Calculations on GaLa$_2$Ru$_2$ (C2/c) with r2SCAN yield a 5d-projected local density of states at the Fermi level per eV per lanthanum atom of 0.31, a 4f-projected local density of states at the Fermi level per eV per lanthanum atom of 0.035, a 4d-projected local density of states at the Fermi level per eV per ruthenium atom of 0.39, a 4s-projected local density of states at the Fermi level per eV per gallium atom of 0.034 and a 4p-projected local density of states at the Fermi level per eV per gallium atom of 0.28. With r2SCAN, we obtain for In$_5$IrSc$_6$ (Immm) a 3d-projected local density of states at the Fermi level per eV per scandium atom of 0.92, a 5d-projected local density of states at the Fermi level per eV per iridium atom of 0.25, a 5s-projected local density of states at the Fermi level per eV per indium atom of 0.021 and a 5p-projected local density of states at the Fermi level per eV per indium atom of 0.26. With r2SCAN, we obtain for V4Mn5Ru (P4/mmm) a 3d-projected local density of states at the Fermi level per eV per vanadium atom of 0.73, a 3d-projected local density of states at the Fermi level per eV per manganese atom of 0.32 and a 4d-projected local density of states at the Fermi level per eV per ruthenium atom of 0.95. With r2SCAN, we obtain for CaGa$_5$Ir (P4/mmm) a 3d-projected local density of states at the Fermi level per eV per calcium atom of 0.27, a 5d-projected local density of states at the Fermi level per eV per iridium atom of 0.31, a 4s-projected local density of states at the Fermi level per eV per gallium atom of 0.039 and a 4p-projected local density of states at the Fermi level per eV per gallium atom of 0.23. Calculations on Ag$_5$Al$_4$Zn$_2$ (C2/m) with r2SCAN yield a 4d-projected local density of states at the Fermi level per eV per silver atom of 0.050, a 3d-projected local density of states at the Fermi level per eV per zinc atom of 0.009 and a 3p-projected local density of states at the Fermi level per eV per aluminum atom of 0.37. With r2SCAN+U, we obtain for Cr$_5$O$_9$ (P$\bar{1}$) a 3d-projected local density of states at the Fermi level per eV per chromium atom of 0.34 and a 2p-projected local density of states at the Fermi level per eV per oxygen atom of 0.19. With r2SCAN+rVV10, we obtain for AsGeS$_2$Th$_4$ (P2/m) a 3p-projected local density of states at the Fermi level per eV per sulfur atom of 0.058. With r2SCAN, we obtain for Ca$_4$PdRh (C2/c) a 3d-projected local density of states at the Fermi level per eV per calcium atom of 0.33, a 4d-projected local density of states at the Fermi level per eV per rhodium atom of 0.20 and a 4d-projected local density of states at the Fermi level per eV per palladium atom of 0.064.